Computed values

r²SCAN+rVV10 run on Ba2AgZrTe5 (Cmc2_1, orthorhombic) finished: unit-cell volume = 1202 Å³, number of atoms in the cell = 36, volume per atom = 33.40 Å³